Computed values

According to MACE-MPA-0 (machine-learned potential), Cd6 S4 Se1 Te1 (space group C222) has a unit cell volume (Z = 2) of 683.2 Å³ and a volume per atom of 28.47 Å³.

According to DFT-r2SCAN, La1 N2 Ti2 (space group Immm) has a cell volume V (Z = 2) of 152.8 Å³.

According to DFT-PBEsol, Ba2 Cu1 O3 (space group Immm) has a conventional cell volume of 198.7 Å³ and a number of formula units Z of 2.

According to r2SCAN+D4, As5 H2 La6 O2 (space group R3̄m) has a unit cell volume (hexagonal axes, Z = 3) of 1070 Å³.

At the SevenNet-l3i5 (machine-learned potential) level, IrPd3Si4 (space group P4mm) shows a unit-cell volume of 116.1 Å³ and a number of atoms in the cell of 8.

According to DFT-r2SCAN, Zr4Ta2C5 (space group C2/m) has a unit cell volume of 295.9 Å³ and a number of atoms in the cell of 22.

According to DFT-PBEsol, Al1 As2 In2 P1 (space group Imm2) has a conventional cell volume of 302.8 Å³, a number of atoms in the cell of 12 and a volume per atom of 25.23 Å³.

At the DFT (LDA) level, rock-salt YP shows a unit cell volume of 171.8 Å³ and a number of atoms in the cell of 8.

According to DFT-r2SCAN, B5 Eu2 Os3 (space group C2) has a unit cell volume of 285.2 Å³ and a number of atoms in the cell of 20.

According to DFT-PBEsol, ScOF (space group R-3m) has a conventional cell volume (hexagonal axes) of 193.5 Å³ and a number of atoms in the cell of 18.

According to DFT-r2SCAN, Mn1 O4 V2 (space group I4₁/amd) has a unit cell volume (28 atoms) of 304.4 Å³.

According to BEEF-vdW, Ir1 Ti4 Zn3 (space group P4/mmm) has a unit cell volume of 124.1 Å³, a number of formula units Z of 1 and a volume per atom of 15.51 Å³.